Calculated properties

Formula & Symmetry & Functional & Result \\
\hline
HfRh$_4$Zn$_2$Ga & P4/mmm & TM & cell volume (Z = 1) 112.6 Å³ \\
Mg2PtHg & P63/mmc & PET-OMAD-S (machine-learned potential) & cell volume 153.3 Å³; number of atoms in the cell 8 \\
zinc germanate & I$\bar{4}$2d & HSE06 & cell volume (28 atoms) 342.8 Å³ \\
Sn$_2$GeSi & R$\bar{3}$m & GFN1-xTB (tight binding) & cell volume (hexagonal axes) 662.8 Å³; number of atoms in the cell 24 \\